Computed values

When GaMn2C (space group C2/m) is calculated with PBEsol (remark: doubtful: it relaxed to a cell whose proportions differ from the given one's by over 8%), the cell volume V is 85.72 Å³ and the number of atoms in the cell is 8.
We ran r2SCAN on ZnY4SeS2 (space group P2/m) and found that its cell volume (8 atoms) is 182.6 Å³.